Task: estimate the r2SCAN result for Y4Ir2InGe4 (C2/m).
Answer: dNN(Ir–Ge) 2.49 Å, dNN(In–Ge) 2.85 Å and dNN(Y–Ge) 2.93 Å